WMnCrAl (space group F4̄3m)
functional: r²SCAN
lowest ω_opt(Γ) (< 0 if imaginary): 192.4 1/cm

LaNiBi (space group F-43m)
functional: r²SCAN
Fröhlich polaron constant α of conduction electrons: 0.153
polaron binding energy E_pol (electron): 2.5 meV
conduction-band polaron mass: 0.55 mₑ
Fröhlich coupling constant α for holes: 0.109
binding energy E_pol of a hole polaron: 1.8 meV
hole effective mass including the polaron correction: 0.35 mₑ

ZnGa₂SiAs₄ (space group I4̄2m), Si vacancy (V_{Si}), under the most favorable growth conditions for the defect
functional: r²SCAN with HSE06 band edges
E_f(q = -4, EF = E_VBM): 7.02 eV

ZnRhF5 (space group C2/c), interstitial H
functional: DD-RSH-CAM
donor level (+1/0) above Ev: 4.34 eV
donor level (+1/0) below Ec: 2.30 eV
acceptor level (0/-1) above Ev: 5.64 eV
acceptor level (0/-1) below Ec: 1.00 eV

WIr2 (space group Pnma)
functional: r²SCAN
unscreened plasma energy of the conduction electrons: 2.96 eV
lowest of the three principal unscreened plasma energies: 2.74 eV
solar absorptance of an opaque sample: 39 %
visible light transmittance of a 10 nm film: 11 %
width of the hyperbolic region: 0.00 eV
mean imaginary part of the interband dielectric function from 800 to 2500 nm: 53

Ruddlesden–Popper SRO327 (space group Ccce)
functional: r²SCAN
phonon free energy Fph(50 K): 54 meV/atom
phonon free energy Fph(100 K): 52 meV/atom
phonon free energy Fph(200 K): 40 meV/atom
phonon free energy Fph(298 K): 20 meV/atom
phonon free energy Fph(600 K): -81 meV/atom
phonon free energy Fph(1000 K): -271 meV/atom

Fr2LiTlF6 (space group Fm-3m)
functional: r²SCAN shifted to the HSE06 gap + spin-orbit coupling
energy at which direct absorption first reaches 10 per micrometre: 5.61 eV
α_dir(589 nm): 0.00 per μm
ideal solar cell efficiency η (thickness L = 0.5 μm, direct absorption): 0.0 %

Y5Si3 (space group P63/mcm)
functional: r²SCAN
ħω_max: 36 meV

Hf2GaAl (space group P21/c), (010) surface
functional: r²SCAN
surface formation energy: 1.79 J m-2

cubic cobalt(110) with a monoclinic Ta₂Se₃(101̄) overlayer
functional: r²SCAN+rVV10
work per unit area to separate the interface into two free surfaces: 1.55 J m-2
minimum interfacial distance: 2.34 Å
junction contact potential: -0.00454 eV

ordered Ge₀.₆₂₅Sn₀.₃₇₅ (space group P4̄m2)
functional: GGA-PBEsol
remark: doubtful: two programs disagree under PBEsol
κL,c(300 K): 7.083 W/m-K

Ti5W (space group P4/mmm)
functional: GAM
formation energy: 0.12 eV per atom

KTlMnF₆ (space group P3̄1c)
functional: r²SCAN+U
calculated VBM–CBM gap: 1.59 eV

zinc-blende cadmium monosulfide, interstitial W (Wᵢ), under the most favorable growth conditions for the defect
functional: r²SCAN with HSE06 band edges
remark: further charges may be stable
E_f(q = +4, EF = E_VBM): 0.32 eV
E_f(q = +3, EF = E_VBM): 1.21 eV

ordered Ga₀.₈₇₅Al₀.₁₂₅As (space group F4̄3m), antisite As on the Ga sublattice (As_{Ga}), site at 0 0 0, multiplicity 4, Wyckoff letter a
functional: r²SCAN with HSE06 band edges
remark: further charges may be stable
full width at half maximum of the emission band at 300 K for hole capture at charge 0: 0.21 eV

HfGaF₅ (space group C2/c), Nb replacing Hf (Nb_{Hf}), substituted fraction x = 1/4
functional: GGA-PBEsol
average nearest-neighbor distance at the 6-coordinate dopant site: 1.992 Å
relative change in volume per atom: -1.326 %

LaMo2Al20 (space group Fd-3m)
functional: r²SCAN
formation energy: -0.20 eV per atom

InSi₂ (space group R3̄m), constrained to the InGa₂ lattice
functional: r²SCAN+SOC
near-Fermi-level density of states (DOS, window half-width ≈ 0.2 eV): 0.445 states/eV per atom
⟨vF⟩: 8.016 10⁵ m/s

Cu₂MnGeTe₂S₂ (space group C2)
functional: r²SCAN
elastic constant C44: 34.8 GPa
elastic constant C55: 23.4 GPa
elastic constant C66: 35.1 GPa
elastic constant C15: -9.5 GPa
elastic constant C25: 1.2 GPa
elastic constant C35: 8.4 GPa

Sc2Cr2C3 (space group C2/m)
functional: r²SCAN
imaginary part of the interband dielectric function at 3 eV: 11
imaginary part of the interband dielectric function at 5 eV: 10

HgGa4As4Se (space group R3m), Se on As's site, site 3a at 0 0 0.05, in the growth that favours it most
functional: r²SCAN+rVV10 with HSE06 band edges
E_f(q = +1, EF = E_VBM): -0.14 eV
E_f(q = 0, EF = E_VBM): 0.84 eV

NbVSe4 (space group P-6m2)
functional: r²SCAN + spin-orbit coupling
m_orb(Nb) for M ∥ c: -0.003 μB

Ca3MgAsSe2Cl (space group Immm)
functional: HSE
mass per unit volume: 3.446 g/cc
mean NN distance: 2.834 Å
a-axis lattice constant: 5.743 Å
b-axis lattice constant: 5.904 Å
unit cell dimension c: 11.73 Å
average bond length from Ca to its 6 closest atoms: 2.934 Å

Na₂UNpN₄ (space group P2/m)
functional: r²SCAN
cell volume per atom: 14.9 Å3/atom

ordered TiGa₁.₅Al₀.₅ (space group Cmmm)
functional: r²SCAN
average volume of titanium atoms by Bader partitioning: 11.6 Å3
average volume of gallium atoms by Bader partitioning: 18.6 Å3
average volume of aluminum atoms by Bader partitioning: 13.6 Å3

PdRh₂Te₆ (space group C2/m)
functional: r²SCAN+rVV10
electric field gradient Vzz at Pd: 4.14 ×10²¹ V/m²
Pd-site field-gradient asymmetry parameter: 0.38
size of the Pd NMR quadrupolar coupling CQ: 66.0 MHz
maximum palladium nuclear quadrupole resonance (NQR) frequency: 19.3 MHz
electric field gradient Vzz at Rh: -2.33 ×10²¹ V/m²
Rh-site field-gradient asymmetry parameter: 0.55

CuPt3O6 (space group Cmmm)
functional: r²SCAN+U
Cu spin moment magnitude (with SOC): 0.60 μB
total spin magnetic moment with spin-orbit coupling: 0.86 μB per formula unit

BaCoN₃ (space group Cmcm)
functional: r²SCAN
size of the Co NMR quadrupolar coupling CQ: 20.8 MHz
maximum cobalt nuclear quadrupole resonance (NQR) frequency: 4.45 MHz

PuTe2 (space group P4/nmm)
functional: r²SCAN+rVV10
net spin moment: 1.71 μB/atom

Ba₃GeO(1 0 0) (space group I4/mcm), outermost layer Ba, subsurface BaGeO, from the bulk band edges
functional: HSE
remark: The ionisation energy lies outside the usual range, so it may be wrong
surface electron affinity χ: 1.25 eV

RbPaWO6 (space group Imma)
functional: r²SCAN
electron effective mass mn* (density of states): 1.8 mₑ
NC (300 K): 6.1e+19 cm^-3
energy offset of the second conduction band from the first: 0.06 eV
effective mass (holes): 4.8 mₑ
density-of-states mass md* for holes: 4.8 mₑ
hole effective density of states (Nv) at 300 K: 2.6e+20 cm^-3

Fr₂CuF₅ (space group P4/mmm)
functional: MS2
net spin moment: 0.23 μB/atom